Computed values

CrZnAl2 (I-4m2) by PET-OMat-S (machine-learned potential) → unit cell volume 110.6 Å³, number of atoms in the cell 8
LiNbO2 (P63/mmc) by r2SCAN+rVV10 → unit cell volume (8 atoms) 75.52 Å³, volume per atom 9.440 Å³
InLuZn (P-62m) by DFT (PBEsol) → unit cell volume 184.6 Å³, number of atoms in the cell 9
GeSb4Se4 (P-3m1) by r2SCAN+D4 → unit cell volume (9 atoms) 247.8 Å³
InAs (R3m) by HSE06+D3 → unit cell volume (hexagonal axes) 819.3 Å³, number of atoms in the cell 30, volume per atom 27.31 Å³
Ba7Al12O25 (R3m) by hybrid DFT (HSE06) → unit cell volume (hexagonal axes) 2482 Å³, number of formula units Z 3
Rb3PuF6 (P2_1/c) by DFT (r2SCAN) → unit cell volume 437.4 Å³, number of atoms in the cell 20, volume per atom 21.87 Å³
ScNpCl6 (C2/m) by r2SCAN+rVV10 → unit cell volume (Z = 2) 439.0 Å³